BaCr(BO3)2 (space group P-1) was studied in r²SCAN+U, where its shear modulus equals 41.5 GPa, its Young's modulus equals 110 GPa, its Poisson ratio equals 0.32, its density equals 4.32 g/cm³, its hydrostatic bulk modulus equals 85.2 GPa and its universal anisotropy index equals 5.0.
Ni2PtCu (space group Cmmm) was studied in r2SCAN, where its states at the Fermi level equals 0.85 per eV per atom.
Within a dielectric-dependent hybrid + spin-orbit coupling, the interface of barium titanate with BiGaO3, strained to BiGaO3 (001) (remark: this method failed a lab check: barrier for electrons) is found to have an electron barrier from the first layer into the second of 0.939 eV.
BaCo4InO7 (space group F-43m, no. 216) was studied in r2SCAN, where its density equals 5.856 g/cm³, its mean distance to the nearest neighbour equals 2.023 Å, its lattice constant a equals 8.796 Å and its mean distance from the Co site to its 4 nearest neighbours equals 1.912 Å.